RuPt8 in I4/mmm was studied in PET-OMat-S (machine-learned potential), where its c44 equals 88.50 GPa, its Hill-averaged Poisson ratio equals 0.374, its polycrystalline P-wave velocity equals 4.047 km/s, its transverse wave speed cT in a polycrystalline solid equals 1.814 km/s and its Debye temperature from elastic constants equals 244.8 K.
orthorhombic BaPrS₆Sn₂ in No. 26 was studied in hybrid DFT (HSE06) (remark: 4f levels left out), where its theoretical band gap equals 0.97 eV.